Calculated properties

Tc<sub>2</sub>O<sub>5</sub>F<sub>4</sub> in P2<sub>1</sub>/c was studied in r²SCAN+rVV10, where its distance to the convex hull equals 6 meV atom⁻¹, its crystal binding energy relative to isolated atoms equals 4.60 eV/atom and its mass density equals 3.84 g/cm^3.

double perovskite Sr<sub>2</sub>NiUO<sub>6</sub> was studied in r²SCAN+U, where its stiffness coefficient c<sub>46</sub> equals 1.4 GPa.

Within r2SCAN meta-GGA, TlYZnS<sub>3</sub> in Cmcm is found to have an electron density-of-states effective mass of 2.3 mₑ, a conduction-band effective DOS at 300 K of 9e+19 cm^-3, an energy separation between the two lowest conduction bands of 0.00 eV, a m<sub>h</sub>* of 0.96 mₑ, a density-of-states mass m<sub>d</sub>* for holes of 1.2 mₑ and a 300 K effective density of valence-band states N<sub>V</sub> of 3.2e+19 cm^-3.

Within RPBE, Co<sub>2</sub>P<sub>2</sub>Sm(100) in No. 129 is found to have a RPBE adsorption energy of H of -0.67 eV, a RPBE adsorption energy of N of 0.06 eV and a hydrogen adsorption energy minus nitrogen adsorption energy calculated with the RPBE functional of -0.73 eV.

Within r2SCAN meta-GGA, NiCuGe in P4/nmm (remark: elastically unstable) is found to have a mass density of 8.34 g/cm^3.

InGaP<sub>2</sub> (112) [zincblende (110)]/ZnGa<sub>2</sub>O<sub>4</sub> (110) was studied in r²SCAN+rVV10, where its interface separation energy equals 1.34 J m-2, its shortest interatomic distance across the interface equals 1.98 angstrom and its interface dipole Δ equals -0.09 eV.

The point defect F<sub>i</sub> in orthorhombic yttrium fluoride was studied in HSE06 hybrid DFT, where its E<sub>ZPL</sub> (electron capture, initial charge 0) equals 7.51 eV, its structural relaxation energy after a defect of charge 0 captures an electron equals 2.77 eV, its luminescence peak if a centre of charge 0 captures an electron radiatively equals 4.73 eV and its luminescence band width at 300 K for capture of an electron by the defect with charge 0 equals 1.08 eV.

Within r2SCAN meta-GGA, V<sub>2</sub>FePt in P4/mmm is found to have a relative change in magnetic moment per unit volumetric strain, (dM/M)/(dV/V) of 4.40 and a bulk modulus B of 215 GPa.

La<sub>3</sub>YSc<sub>4</sub>O<sub>12</sub> in Pm was studied in r2SCAN meta-GGA (remark: signs depend on the cell's orientation), where its electronic contribution to the Pockels coefficient r<sub>62</sub> equals 0.09 pm/V, its electronic contribution to the Pockels coefficient r<sub>33</sub> equals 0.05 pm/V, its electronic contribution to the Pockels coefficient r<sub>11</sub> equals -0.14 pm/V, its electronic contribution to the Pockels coefficient r<sub>23</sub> equals 0.02 pm/V, its electronic contribution to the Pockels coefficient r<sub>42</sub> equals 0.02 pm/V and its electronic contribution to the Pockels coefficient r<sub>13</sub> equals -0.04 pm/V.

PdCu<sub>2</sub>AgAu in C2/m was studied in r2SCAN meta-GGA, where its volume per atom equals 15 Å³/atom.

The point defect Al<sub>Mg</sub> in MgVO<sub>3</sub> in Cmcm (1 in 6) was studied in r2SCAN meta-GGA, where its theoretical max. energy gap near E<sub>F</sub> equals 1.701 eV and its theoretical energy separation between the highest filled and lowest empty states equals 0.105 eV.

Cs3KHg2Cl8 in P-3m1 was studied in r²SCAN+rVV10, where its Cs 5p PDOS per atom integrated over occupied states equals 6.0, its centre of gravity of the occupied Cs 5p states with respect to the top of the valence band equals -6.36 eV, its K 3p PDOS per atom integrated over occupied states equals 6.0, its centre of gravity of the occupied K 3p states with respect to the top of the valence band equals -11.19 eV, its Hg 5d PDOS per atom integrated over occupied states equals 10 and its centre of gravity of the occupied Hg 5d states with respect to the top of the valence band equals -4.99 eV.

Within MACE-MPA-0 (machine-learned potential), Cu5Sn in P2/m is found to have a volume per atom of 14 Å³/atom.

Within HSE06 hybrid DFT, Zr<sub>5</sub>NbB<sub>4</sub>C in C2/m is found to have a heat of formation of -0.6 eV/atom.

Sr<sub>2</sub>Cu<sub>4</sub>Sn<sub>3</sub>Ge in P-4m2 was studied in r2SCAN meta-GGA, where its width of the energy range where the principal components of Re ε differ in sign equals 0.00 eV and its mean imaginary part of the interband dielectric function from 800 to 2500 nm equals 27.

Within r²SCAN+rVV10, Lu4Zr3O10SCl2 in Pm is found to have a magnetic moment of 0.0 μ_B/atom.